In2BaO4 (space group P6322, #182); r2SCAN; maximum zone-centre phonon frequency ω_max of the modelled cell 829.2 cm^-1
Cs2RbKCl2F2 (space group P2/m); PET-MAD-S 1.6+D3(BJ) (machine-learned potential); maximum zone-centre phonon frequency ω_max of the modelled cell 218.5 cm^-1
Ca2Ga4Se5S3 (space group P1); r2SCAN; maximum zone-centre phonon frequency ω_max of the modelled cell 370.7 cm^-1; ΔH_mix relative to CaGa2S4 (Cccm) and CaGa2Se4 (Cccm) 7.184 meV per atom
Pt2PdSi (space group Fmmm); MACE-MPA-0 (machine-learned potential); maximum zone-centre phonon frequency ω_max of the modelled cell 367.8 cm^-1
TaO2 (space group I41/a); r2SCAN; maximum zone-centre phonon frequency ω_max of the modelled cell 789.5 cm^-1
Ge2C3 (space group C2/m); PBEsol; maximum zone-centre phonon frequency ω_max of the modelled cell 913.1 cm^-1
Cd4Se3O (space group P-43m, #215); r2SCAN; maximum zone-centre phonon frequency ω_max of the modelled cell 356.2 cm^-1; ΔH_mix relative to CdSe (F-43m) and CdO (F-43m) 64.52 meV per atom
GaAl2Cu3S6 (space group C2/m, #12); HSE06; maximum zone-centre phonon frequency ω_max of the modelled cell 457.0 cm^-1; ΔH_mix relative to CuGaS2 (R-3m) and CuAlS2 (R-3m) 1.284 meV per atom
Ga3CoTi2 (space group P4/mmm, #123); PET-OMat-S (machine-learned potential); maximum zone-centre phonon frequency ω_max of the modelled cell 286.9 cm^-1
Bi3Cd2Ca2K4Sb (space group Fmm2, #42); HSE06; maximum zone-centre phonon frequency ω_max of the modelled cell 199.5 cm^-1; ΔH_mix relative to K2CaCdSb2 (P-4m2) and K2CaCdBi2 (P-4m2) 0.917 meV per atom
CaSr2Na3AsSb2 (space group Amm2, #38); HSE06; maximum zone-centre phonon frequency ω_max of the modelled cell 211.5 cm^-1; ΔH_mix relative to Na3Sr3AsSb2 (P-62m) and Na3Ca3AsSb2 (P-62m) 1.359 meV per atom
Li2TaNb5O16 (space group P1); MACE-MPA-0 (machine-learned potential); maximum zone-centre phonon frequency ω_max of the modelled cell 848.9 cm^-1; ΔH_mix relative to LiTa3O8 (C2/c) and LiNb3O8 (C2/c) 0.542 meV per atom
PbSn5SiO8 (space group Imm2, #44); r2SCAN; maximum zone-centre phonon frequency ω_max of the modelled cell 841.7 cm^-1
Mg4Si3GeN8 (space group P1, #1); r2SCAN; maximum zone-centre phonon frequency ω_max of the modelled cell 938.1 cm^-1; ΔH_mix relative to MgSiN2 (Pna21) and MgGeN2 (Pna21) 3.824 meV per atom
PtCs2H2 (space group I4/mmm, #139); LDA; maximum zone-centre phonon frequency ω_max of the modelled cell 2047 cm^-1
ZnCd3STeSe2 (space group Amm2, #38); PET-OMat-S+D3(BJ) (machine-learned potential); maximum zone-centre phonon frequency ω_max of the modelled cell 241.3 cm^-1; ΔH_mix relative to Cd3ZnSTe3 (Amm2) and Cd3ZnSSe3 (Amm2) 24.07 meV per atom